Computed values

Task: estimate the PBEsol+DMFT result for cubic LiHfRhPb intermetallic (space group F-43m).
Answer: theoretical band gap 1.15 eV